Simulation summary

When SrAgScSe3 (space group P21/m) is calculated with DFT-r2SCAN, the zz component of the Sc electric-field-gradient tensor in its principal axis system is -1.24 ×10²¹ V/m², the asymmetry parameter of the electric field gradient at Sc is 0.74, the modulus of the scandium nuclear quadrupole coupling e²Qq/h is 6.58 MHz and the max. NQR freq. (Sc) is 1.33 MHz. We ran DFT-r2SCAN on MgCo2Si (space group P4/mmm) and found that its partial DOS of Co 3d states at EF per eV and Co atom is 0.29 and its partial DOS of Si 3p states at EF per eV and Si atom is 0.097. We ran r2SCAN+rVV10 on a-Si:H (27 at.% H, 1.958 g/cc) (remark: a learned potential made the glass) and found that its electronic dielectric constant is 11.2 and its static dielectric constant ε0 is 12.9. We ran DFT-r2SCAN on Ca8CuN2 (space group C2/m) and found that its T_vis of a 10 nm film is 60 %, its bandwidth of hyperbolic dispersion is 0.00 eV and its average imaginary part of the interband relative permittivity (800–2500 nm) is 19. When BaSiTeO6 (space group P-31c) is calculated with DFT-r2SCAN, the per-atom electron population of the occupied Ba(5p) states is 5.9, the centre of gravity of the occupied Ba 5p states with respect to the top of the valence band is -9.61 eV, the per-atom electron population of the occupied Si(3p) states is 0.9, the centre of gravity of the occupied Si 3p states with respect to the top of the valence band is -4.19 eV, the per-atom electron population of the occupied Te(5s) states is 0.8 and the centre of gravity of the occupied Te 5s states with respect to the top of the valence band is -9.14 eV. We ran r2SCAN with HSE06 band edges on a nickel-on-gallium substitution in HgGa4P4Se (space group R3m) (Wyckoff site 3a, x = 0, y = 0, z = 0.59) and found that its trap level Et − Ev (0/−1) is 0.26 eV, its trap depth Ec − Et (0/−1) is 1.38 eV, its trap level Et − Ev (−1/−2) is 1.07 eV and its trap depth Ec − Et (−1/−2) is 0.56 eV. We ran r2SCAN+U+rVV10 on RbWOBr4 (space group C2/m) and found that its total magnetic moment per atom is 0.00 μB/atom. When an antimony-on-sulfur substitution in Cd2HgSTe2 (space group I-4m2) (site fraction 1/5) is calculated with DFT-r2SCAN, the net μ_spin per cell is 0.980 Bohr magnetons and the maximum site-projected spin moment is 0.288 Bohr magnetons. When FePt4Pd (space group P4/mmm) is calculated with EAM (force field), the lowest zone-center optical phonon frequency (negative if imaginary) is 53.93 cm-1. We ran r2SCAN with HSE06 band edges on a promethium-on-barium substitution in tetragonal barium molybdate (remark: further charges may be stable) and found that its photoluminescence linewidth at 300 K for recombination of a valence-band hole with the defect in charge state 0 is 0.70 eV. We ran r2SCANh on CuNbO3 (space group R3c) and found that its formation energy from the elements is -2.12 eV per atom. We ran DFT-r2SCAN on V3C (space group Cmcm) and found that its Drude plasma energy ħΩ_p is 3.96 eV, its square root of the mean-square Fermi velocity is 3.80 ×10⁵ m/s, its interconnect figure of merit ρλ is 12.3 ×10⁻¹⁶ Ω m², its minimum unscreened plasma frequency is 3.84 eV, its plasma frequency along the direction where it is highest is 4.12 eV and its resistivity scaling figure of merit ρλ for the best axis is 10.8 ×10⁻¹⁶ Ω m².